Computed values

crystal & symmetry & method & result \\
\hline
ordered In0.25Al0.75Sb & #215 & r2SCAN & temperature coefficient of the valence band edge at room temperature (fixed lattice) 0.17 meV/K; zero-point renormalization of the valence band maximum at fixed lattice parameters 21 meV; electron–phonon renormalisation of the valence band maximum at room temperature with fixed lattice parameters 59 meV \\
chalcopyrite ZnGeP2 & I-42d & r2SCAN & temperature derivative of the conduction band minimum energy at room temperature without thermal expansion -0.24 meV/K; conduction band edge shift due to zero-point motion in a fixed cell -47 meV; CBM renormalization at room temperature without thermal expansion -93 meV \\
Ba2ZnTeO6 & Fm-3m & r2SCAN & temperature derivative of the conduction band minimum energy at room temperature without thermal expansion 0.04 meV/K; conduction band edge shift due to zero-point motion in a fixed cell -80 meV; CBM renormalization at room temperature without thermal expansion -65 meV \\
MgZnO2 & Pna21 & r2SCAN & temperature coefficient of the valence band edge at room temperature (fixed lattice) 0.32 meV/K; zero-point renormalization of the valence band maximum at fixed lattice parameters 240 meV; electron–phonon renormalisation of the valence band maximum at room temperature with fixed lattice parameters 293 meV \\